Calculated properties

With DFT (r2SCAN), we obtain for RbLiCrO4 (space group P6_3, hexagonal) a unit cell volume (Z = 2) of 229.0 Å³.
Calculations on NiGeF4 (space group Pmn21) with CHGNet 0.3.0 (machine-learned potential) yield a unit cell volume (Z = 2) of 171.3 Å³ and a volume per atom of 14.27 Å³.
Calculations on Ti3NbPt2 (space group P4/mmm, tetragonal) with DFT (r2SCAN) yield a cell volume of 96.66 Å³ and a number of formula units Z of 1.
Calculations on ScNi4Al (space group Cmmm, orthorhombic) with MACE-MPA-0 (machine-learned potential) yield a cell volume V (12 atoms) of 159.7 Å³.
Calculations on ZrPd15In4 (space group P4/mmm, tetragonal) with DFT (r2SCAN) yield a unit cell volume of 320.2 Å³ and a number of formula units Z of 1.
Calculations on NaBiTi2O6 (space group P4mm, tetragonal) with DFT (r2SCAN) yield a volume of the conventional unit cell (10 atoms) of 125.1 Å³ and a volume per atom of 12.51 Å³.
Calculations on Mg3Cu2Sn (space group P4/mmm, tetragonal) with r²SCAN+SOC yield a volume of the conventional unit cell of 107.8 Å³ and a number of atoms in the cell of 6.
Calculations on Sn5Mg2Se3Te4 (space group Imm2) with PET-OMAD-S (machine-learned potential) yield a unit-cell volume (28 atoms) of 770.6 Å³.
With rev-vdW-DF2, we obtain for SnSi3 (space group Pm, monoclinic) a unit-cell volume (12 atoms) of 284.8 Å³.
With DFT (r2SCAN), we obtain for Ni3IrGe2Si2 (space group I4mm, tetragonal) a unit cell volume of 204.6 Å³, a number of formula units Z of 2 and a volume per atom of 12.79 Å³.
Calculations on Sn4Bi2P (space group R-3m) with DFT (PBEsol) yield a cell volume V (hexagonal axes) of 584.5 Å³, a number of atoms in the cell of 21 and a volume per atom of 27.83 Å³.
With DFT (r2SCAN), we obtain for Ag8Ir8O27 (space group Pm, monoclinic) a conventional cell volume of 512.1 Å³ and a number of atoms in the cell of 43.